When the In0.125Al0.75Ga0.125As/GaAs0.8125P0.1875 heterojunction, pseudomorphic on GaAs(001) is calculated with HSE06 with spin–orbit coupling, the conduction-band offset (second layer minus the first layer) is -0.108 eV, the valence-band offset (first layer minus the second layer) is -0.300 eV, the calculated energy gap of the first layer is 1.87 eV and the calculated energy gap of the second layer is 1.46 eV.